Computed values

Compound  Space group  Functional  Assured density-of-states mass of the holes in HSE06 [mₑ]
zinc-blende indium(III) phosphide  F-43m  HSE06  0.88